PbSn₂Cl₆ (P2₁/c, No. 14) by r2SCAN+rVV10 (remark: has imaginary modes; without LO-TO splitting) → highest optical phonon frequency at Γ 252 cm⁻¹
SrCa₂Sb₂ (P-3m1, No. 164) by DFT-r2SCAN (remark: without LO-TO splitting) → highest optical phonon frequency at Γ 193 cm⁻¹
Sc2TiN (Immm) by DFT-PBEsol (remark: without LO-TO splitting) → highest optical phonon frequency at Γ 563 cm⁻¹
MnFe₂Pb₃ (Cmmm, No. 65) by DFT-r2SCAN (remark: without LO-TO splitting) → highest optical phonon frequency at Γ 221 cm⁻¹
Pt₂Zn₂Sn (P-3m1, No. 164) by DFT-PBEsol (remark: without LO-TO splitting) → highest optical phonon frequency at Γ 207 cm⁻¹
Sr₂AuBiO₆ (C2/m, No. 12) by DFT-PBEsol (remark: without LO-TO splitting) → highest optical phonon frequency at Γ 664 cm⁻¹
LuRhPt (Imma, No. 74) by MACE-MPA-0 (machine-learned potential) (remark: without LO-TO splitting) → highest optical phonon frequency at Γ 251 cm⁻¹
rock-salt LaP (Fm-3m) by r2SCAN+rVV10 (remark: without LO-TO splitting) → highest optical phonon frequency at Γ 163 cm⁻¹
Au₂NiSn (P4/mmm, No. 123) by DFT-HSE06 (remark: without LO-TO splitting) → highest optical phonon frequency at Γ 175 cm⁻¹
Zr₂Fe₂Al (Immm, No. 71), uniaxially strained by -1.5% along [100] by HSE12 (remark: without LO-TO splitting) → highest optical phonon frequency at Γ 337 cm⁻¹
KLuMo₂O₈ (Pbcn, No. 60) by DFT-r2SCAN (remark: without LO-TO splitting) → highest optical phonon frequency at Γ 972 cm⁻¹
CoCu₄In (F-43m, No. 216) by DFT-r2SCAN (remark: not the ground state; doubtful; without LO-TO splitting) → highest optical phonon frequency at Γ 346 cm⁻¹
Ge₂SeTe, 2D sheet, biaxial strain ε∥ = +0.75% by DFT-PBEsol (remark: without LO-TO splitting) → highest optical phonon frequency at Γ 227 cm⁻¹
Na₃As (Pm-3m, No. 221) by PET-OMAD-S (machine-learned potential) (remark: without LO-TO splitting) → highest optical phonon frequency at Γ 246 cm⁻¹
orthorhombic Al₂W₃O₁₂ by vdW-DF3-opt2 (remark: without LO-TO splitting) → highest optical phonon frequency at Γ 1034 cm⁻¹
Ba₃Lu₂O₇ (I4/mmm, No. 139), pressure: 12 GPa by DFT-r2SCAN (remark: without LO-TO splitting) → highest optical phonon frequency at Γ 635 cm⁻¹